{"compound": "tetragonal Cl7 Rb3 V1", "space_group": "P4/mbm, No. 127", "method": "r2SCAN+U+rVV10", "energy above hull [meV/atom]": 42, "density [g/cm³]": 2.93}
{"compound": "monoclinic O9 P2 Se2", "space_group": "Cc, No. 9", "method": "r²SCAN", "energy above hull [meV/atom]": 36, "cohesive energy [eV/atom]": 4.31, "density [g/cm³]": 3.89}
{"compound": "monoclinic Ga1 I4 La1", "space_group": "C2/m, No. 12", "method": "r2SCAN+rVV10", "energy above hull [meV/atom]": 93, "cohesive energy [eV/atom]": 3.39, "density [g/cm³]": 4.64, "formation energy with spin-orbit coupling [eV/atom]": -1.198}
{"compound": "triclinic C7H13Cl2Mo2NO6", "space_group": "P-1, No. 2", "method": "r2SCAN+rVV10", "energy above hull [meV/atom]": 160, "cohesive energy [eV/atom]": 4.60, "density [g/cm³]": 2.36}
{"compound": "tetragonal Cd2 Ga1 Na1 S4", "space_group": "I-42m, No. 121", "method": "r²SCAN", "energy above hull [meV/atom]": 10, "cohesive energy [eV/atom]": 3.20, "density [g/cm³]": 3.82}
{"compound": "monoclinic Mn2 Nb1 O7 P1", "space_group": "Cm, No. 8", "method": "r2SCAN+U", "energy above hull [meV/atom]": 31, "density [g/cm³]": 4.08}
{"compound": "monoclinic O14 P2 Sr2 Te2 Zn3", "space_group": "P2_1/c, No. 14", "method": "r²SCAN", "energy above hull [meV/atom]": 0.0, "cohesive energy [eV/atom]": 4.76, "density [g/cm³]": 4.83, "formation energy with spin-orbit coupling [eV/atom]": -2.185}
{"compound": "RbCoTeO6", "space_group": "P312", "method": "r2SCAN+U", "energy above hull [meV/atom]": 104, "density [g/cm³]": 4.36, "formation energy with spin-orbit coupling [eV/atom]": -1.117}